Formula  Symmetry  System  Functional  Remark  Result
PbWO4I  C2/m  -  r²SCAN+rVV10 shifted to the HSE06 gap  -  RI (long-wavelength limit) 2.09; electronic dielectric constant 4.36; real part of the complex refractive index at 589 nm 2.21; long-wavelength birefringence 0.321; birefringence value (Δn) at λ = 589 nm 0.461; direct absorption edge (α = 1 μm⁻¹) 2.31 eV
Mg3Y3AuSi2  P-62m  -  DFT-PBEsol  -  formation energy per atom -0.7 eV atom⁻¹
La2Ir4ZnSb3  P-4m2  -  DFT-r2SCAN  metallic, and in good metals electrons carry most of the heat  ratio of bulk to shear moduli (K/G) 3.02; longitudinal wave speed c_L 4.22 km s⁻¹; shear-wave speed c_s 2.02 km s⁻¹; average speed of sound 2.27 km s⁻¹; Debye temp. 246 K; amorphous limit of the lattice thermal conductivity 0.61 W/m-K
CaLa2SnN  P4/mmm  -  r²SCAN+rVV10  -  Bader partial charge averaged over Ca sites 1.33 e; Bader partial charge averaged over La sites 1.36 e; Bader partial charge averaged over Sn sites -2.14 e; Bader partial charge averaged over N sites -1.90 e
CsRbTlSb  Imm2  -  r²SCAN+rVV10  -  shortest Tl–Sb distance 2.99 Å; shortest Cs–Rb distance 3.79 Å
Si  Cm  -  DFT-r2SCAN  -  NN Si–Si separation 2.30 Å
As2SSe2  R-3m  (0001) plane strained biaxially by +3%, remaining dimensions unchanged  DFT (LDA)  -  lowest zone-center optical phonon frequency (negative if imaginary) 60.27 cm-1
YIr6Si4  P-6m2  -  DFT-r2SCAN  -  N(E_F) with SOC 0.29 per eV per atom; cohesive energy with SOC 6.43 eV atom⁻¹
C10H8CdN2O2S2  P2_1/c  -  r²SCAN+rVV10  -  formation energy per atom -0.1 eV atom⁻¹
PtAu5Zn8  I-4  -  DFT-r2SCAN  -  imaginary part of the dielectric constant due to interband transitions at 0.5 eV 162; imaginary part of the dielectric constant due to interband transitions at 0.75 eV 113; imaginary part of the dielectric constant due to interband transitions at 1 eV 62; imaginary part of the dielectric constant due to interband transitions at 1.25 eV 42; imaginary part of the dielectric constant due to interband transitions at 1.5 eV 30; imaginary part of the dielectric constant due to interband transitions at 2 eV 16
NaLi3BaB6O12  R-3  -  DFT-r2SCAN  -  average volume per atom 10 Å³/atom
Hf3NbN  Pm-3m  -  PET-OMat-S (machine-learned potential)  -  average volume per atom 18 Å³/atom
RbLiHgF6  P312  neutral Hg interstitial, 27-atom cell, from the pure elements  MS-B86bl  doubtful: it includes the strain energy of another functional's geometry  E_f -3.7 eV
Ba2CuAu3Al4  P-4m2  -  DFT-r2SCAN  -  worst-axis resistivity scaling figure of merit ρ_0 × λ 30.3 ×10⁻¹⁶ Ω m²
Mn3GaN  Pm-3m  -  r²SCAN with spin–orbit coupling  -  orbital contribution to the N magnetic moment with spins oriented along the c axis -0.003 μ_B; orbital moment μ_L of N for spins parallel to the a axis 0.000 μ_B
Hg3MgSe2Te2  R3m  -  BEEF-vdW  -  calculated band gap 0.0 eV